Computed values

Al4GeSb2Te (I-42m) was studied in DFT (r2SCAN), where its hole effective mass (harmonic mean over directions) equals 0.219 m_e and its highest Γ-point phonon frequency of the simulation cell equals 359.1 1/cm.

ordered AlAs$_{0.4}$Sb$_{0.6}$ (R3m, no. 160) was studied in AM05, where its hole effective mass (harmonic mean over directions) equals 0.199 m_e.

C20H28Br2O4 (P21/c) (at 4 GPa) was studied in r2SCAN+D3(BJ), where its hole effective mass (harmonic mean over directions) equals 3.125 m_e.

As$_2$SeTe$_2$ (R$\bar{3}$m, no. 166) was studied in r2SCAN+rVV10, where its hole effective mass (harmonic mean over directions) equals 0.253 m_e, its isotropic shear modulus μ (Hill approximation) equals 23.44 GPa, its Hill-averaged Young's modulus equals 57.74 GPa, its elastic constant C$_{11}$ equals 106.1 GPa and its elastic constant C$_{12}$ equals 22.22 GPa.

C$_6$PbSi$_5$ (Pmm2, no. 25) was studied in DFT (LDA), where its hole effective mass (harmonic mean over directions) equals 0.693 m_e, its isotropic shear modulus μ (Hill approximation) equals 159.7 GPa, its Hill-averaged Young's modulus equals 380.7 GPa, its Voigt-Reuss-Hill Poisson ratio ν$_{VRH}$ equals 0.192 and its polycrystalline P-wave velocity equals 8.979 km/s.

Within r2SCAN+D3(BJ), C10F8 (P21/c) (at 1.5 GPa) (remark: doubtful) is found to have a hole effective mass (harmonic mean over directions) of 6.893 m_e.

AuCa$_2$ClO$_2$ (R$\bar{3}$m, no. 166) (-2% biaxial strain in the (0001) plane) was studied in hybrid DFT (HSE06) (remark: doubtful), where its hole effective mass (harmonic mean over directions) equals 2.707 m_e.

Within DFT-PBEsol, ordered GaAs$_{0.25}$P$_{0.25}$Sb$_{0.5}$ (I$\bar{4}$, no. 82) is found to have a hole effective mass (harmonic mean over directions) of 0.079 m_e, an isotropic shear modulus μ (Hill approximation) of 38.58 GPa, a Hill-averaged Young's modulus of 96.07 GPa, a highest Γ-point phonon frequency of the simulation cell of 339.8 1/cm, a mixing energy relative to Ga$_2$AsSb and Ga$_2$PSb in the I$\bar{4}$2d structure of 1.080 meV per atom and a Voigt-Reuss-Hill Poisson ratio ν$_{VRH}$ of 0.245.